formula  symmetry  method  mean separation ⟨d⟩ between silicon and its 4 closest neighbors [Å]  mean separation ⟨d⟩ between tin and its 4 closest neighbors [Å]
GeSn2Si  Cm  r2SCAN  2.594  2.694